Computed values

At the DFT-HSE06 level, Li₂₆AgBi₉ (P6̄2m) shows a calculated band gap of 0.8 eV.